Simulation summary

At the r2SCAN+rVV10 level, Ir$_{2}$Si$_{3}$Se$_{3}$(0001) surface (R-3) shows a specific surface energy of 1.1 J/m². According to r²SCAN, VMn$_{4}$B$_{3}$(001) surface (I4/mcm) has a specific surface energy of 2.3 J/m². According to r2SCAN+rVV10, Bi$_{2}$SbSe(01-15) surface (R-3m) has a specific surface energy of 0.3 J/m². At the r²SCAN level, Ti2Ni-type Hf$_{2}$Ni(311) surface (non-spin-polarized) shows a specific surface energy of 2.1 J/m².